Simulation summary

r2SCAN run on Na8CmSi6O18 (R-3m) finished: cell volume (hexagonal axes) = 1265 Å³, number of atoms in the cell = 99
r2SCAN+rVV10 run on LiNiF3 (R-3) finished: volume of the conventional unit cell (hexagonal axes, 30 atoms) = 298.8 Å³
r2SCAN+rVV10 run on SrIr2P2 (Pnma) finished: conventional cell volume = 335.8 Å³, number of formula units Z = 4, volume per atom = 16.79 Å³
r2SCAN run on Nb-Rh compound NbRh (#123) finished: unit cell volume = 31.26 Å³, number of formula units Z = 1, volume per atom = 15.63 Å³
r2SCAN+SOC run on Ti-Ta-W compound TiTa2W3 (#35) finished: unit cell volume = 200.2 Å³, number of atoms in the cell = 12
PBEsol run on Mn-Fe-Pd compound Mn3FePd4 (#10) finished: cell volume (Z = 1) = 112.2 Å³
PBEsol run on Zr-In-Al-Ga compound Zr4In2AlGa (#65) finished: unit cell volume (32 atoms) = 637.6 Å³
PET-OMat-S (machine-learned potential) run on Pb6Sn2Se3Te5 (Amm2) finished: unit-cell volume (32 atoms) = 1051 Å³
r2SCAN+rVV10 run on Ba2 Ca1 Cl3 I3 (#157) finished: volume of the conventional unit cell (Z = 1) = 301.7 Å³, volume per atom = 33.52 Å³
MACE-MPA-0 (machine-learned potential) run on SrZnAl2As (P3m1) finished: unit cell volume (Z = 1) = 117.7 Å³
PBEsol run on BaPb2As2 (P-3m1) finished: volume of the unit cell (5 atoms) = 158.5 Å³
r2SCANh run on Bi23CuAl8O48 (P1) finished: unit cell volume (80 atoms) = 1226 Å³
r2SCAN+rVV10 run on C12H15N7O2 (P21/m) finished: unit cell volume (72 atoms) = 615.6 Å³
r2SCAN+rVV10 run on barium zirconium telluride (BaZrTe3) (#62) finished: unit cell volume = 672.8 Å³, number of atoms in the cell = 20
PBEsol run on Fe-Pt-Co compound FePt2Co6 (#12) finished: volume of the unit cell (18 atoms) = 210.8 Å³
revPBE+D3 run on A15 Cr3Ga finished: unit cell volume = 92.88 Å³, number of atoms in the cell = 8
r2SCAN+rVV10 run on NiAs-type titanium monosulphide finished: volume of the unit cell = 58.97 Å³, number of formula units Z = 2
r2SCAN+rVV10 run on C28H24N2O2S (#5) finished: unit cell volume (114 atoms) = 1077 Å³, volume per atom = 9.450 Å³
PBEsol run on PdTe5 (P2/m) finished: volume of the unit cell (Z = 1) = 166.0 Å³, volume per atom = 27.66 Å³
RPBE run on B1 lead monotelluride finished: cell volume V = 292.5 Å³, number of atoms in the cell = 8
PET-OMAD-S (machine-learned potential) run on yttrium indium nitride (YIn4N5) (#71) finished: unit-cell volume = 258.9 Å³, number of formula units Z = 2
PBEsol run on sodium lead sulfide (NaPb4S5) (#87) finished: cell volume V (Z = 2) = 489.4 Å³
r2SCAN+rVV10 run on potassium fluoborate (KBF4) (#121) finished: unit cell volume = 177.8 Å³, number of formula units Z = 2
MACE-MPA-0 (machine-learned potential) run on Ca6 Ge1 N2 Si1 (#225) finished: volume of the conventional unit cell = 959.7 Å³, number of atoms in the cell = 40